Calculated properties

1. Ti5Si3(0001) grown on GaP(111)B: r2SCAN+rVV10 minimum interfacial distance 2.39 Å, interface dipole potential -2.52 eV